Q: What does r2SCANh give for a neutral O vacancy in Bi2Si3O9 (space group P63/m)?
A: The change in total cell magnetization due to one vacancy is 0.00 μ_B.

Q: What does DFT-r2SCAN give for the neutral nitrogen vacancy (V_N) in Hf5TaN3 (space group C2/m)?
A: The change in total cell magnetization due to one vacancy is 0.00 μ_B.